DFT results

- N1 Ta1 W1 [P3m1, No. 156]: GGA-PBEsol unit cell volume 37.89 Å³, number of formula units Z 1